Simulation summary

Crystal & Space group & Theory & Result \\
\hline
LuZrCdTl5 & Pmmm & Eliashberg theory (on r2SCAN's linear response, with PBEsol's spin-orbit correction) & Sommerfeld coefficient γ in r2SCAN, with any correction for spin-orbit coupling 11.19 mJ/(mol K²); superconducting temperature by anisotropic Eliashberg theory in r2SCAN, with any correction for spin-orbit coupling 0.8 K; electron-phonon coupling λ in r2SCAN, with any correction for spin-orbit coupling 0.54; superconducting temperature by isotropic Eliashberg theory in r2SCAN, with any correction for spin-orbit coupling 0.8 K; London penetration depth without defects in r2SCAN, with any correction for spin-orbit coupling 56 nm; coherence length without defects in r2SCAN, with any correction for spin-orbit coupling 733 nm \\
Sc2Zn & I4/mmm & r2SCAN with the coupling to phonons & Sommerfeld coefficient γ in r2SCAN, with any correction for spin-orbit coupling 10.02 mJ/(mol K²) \\